DFT results

When TiNb3C3 (space group R3m, No. 160) is calculated with r2SCAN, the density of electronic states g(E) within roughly 0.2 eV on either side of the Fermi level is 0.551 states/eV per atom.

We ran r2SCAN on Dy(SeO3)Cl (space group Pnma, No. 62) (temperature: 300 K) and found that its 50% thermal conductivity accumulation frequency is 44 cm^-1 and its 90% thermal conductivity accumulation frequency is 145 cm^-1.

When Ca2LaZn2Ga2 (space group R-3m, No. 166) is calculated with r2SCAN, the per-atom electron population of the occupied Ga(4s) states is 1.4, the mean energy of the filled gallium 4s states measured from the Fermi level is -6.28 eV, the per-atom electron population of the occupied Ga(4p) states is 3.3 and the mean energy of the filled gallium 4p states measured from the Fermi level is -1.75 eV.

We ran AM05 on CaAg2Te2 (space group P-3m1, No. 164) and found that its average volume per atom is 27.0 Å³ per atom.

We ran r2SCAN on RbAuH4 (space group C2/c, No. 15) and found that its ⟨V_Bader⟩(Rb) is 28.6 Å3, its ⟨V_Bader⟩(Au) is 30.7 Å3 and its ⟨V_Bader⟩(H) is 10.9 Å3.

When Rb2GaTe3O12 (space group R-3m, No. 166) is calculated with HSE06, the computed energy gap is 0.09 eV.

When non-crystalline Zn0.42Ga0.3Sn0.14W0.14O1.57 is calculated with r2SCAN+rVV10 (remark: a learned potential made the glass), the Cahill minimum lattice thermal conductivity at 300 K is 0.89 W m⁻¹ K⁻¹, the high-temperature minimum thermal conductivity (Cahill model) is 0.98 W m⁻¹ K⁻¹, the longitudinal wave velocity is 4.67 km s⁻¹ and the transverse speed of sound is 2.41 km s⁻¹.

We ran r2SCAN on ZrTiO4 (zirconium titanate) (space group P1, No. 1) and found that its Kurtz–Perry effective second-harmonic generation coefficient dKP is 2.81 pm/V, its maximum SHG coefficient d for parallel pump and harmonic polarizations is 5.72 pm/V and its Miller's rule coefficient Δ is 0.029 pm/V.

We ran r2SCAN on Ba2GdBiO6 (space group C2/m, No. 12) and found that its ⟨V_Bader⟩(Ba) is 23.7 Å3, its ⟨V_Bader⟩(Gd) is 13.9 Å3, its ⟨V_Bader⟩(Bi) is 12.2 Å3 and its ⟨V_Bader⟩(O) is 14.7 Å3.

When Au4Ga2Sn5 (space group C2/m, No. 12) is calculated with r2SCAN, the density of states at the Fermi level is 0.40 per eV per atom.

We ran HSE06 on a film, in (001) orientation, of CaSn2Te3 (≈13-Å-thick layer, film plane {110} in the underlying cubic frame, outermost Te exchanged for S) and found that its computed energy gap is 1.10 eV.

When Pd2Pt3Cu (space group C2/c) is calculated with r2SCAN, the density of states at the Fermi level is 1.29 per eV per atom.

We ran r2SCAN on LaPtAl4 (space group Pmma, No. 51) and found that its magnetic moment is 0.00 μ_B/atom.

When AuSbO4 (space group Cc) (at 600 K) is calculated with r2SCAN, the third- to second-order force ratio F3/F2 in percent at classical thermal displacements is 20, the percentage share of four-phonon interactions in the scattering of heat-conducting phonons is 27 and the percent of lattice heat conduction due to interband phonon tunneling is 11.

When V_O in Ca2Bi2O5 (space group P21/c, No. 14) (Wyckoff position 4e at (0.31, 0.68, 0.94)) is calculated with r2SCAN with HSE06 band edges (remark: further charges may be stable; By its imaginary polar vibration the perfect crystal would distort at 0 K, and these numbers are for the undistorted form), the trap level Et − Ev (+2/0) is 1.89 eV and the trap depth Ec − Et (+2/0) is 1.00 eV.

We ran r2SCAN on SrWN3 (space group P1, No. 1) (temperature: 600 K) and found that its intragrain lattice thermal conductivity along a for a grain size of 100 nm is 3.7 W m⁻¹ K⁻¹, its b-axis lattice thermal conductivity of a single 100 nm grain is 2.1 W m⁻¹ K⁻¹ and its lattice thermal conductivity along the c axis within a single 100 nm grain is 2.0 W m⁻¹ K⁻¹.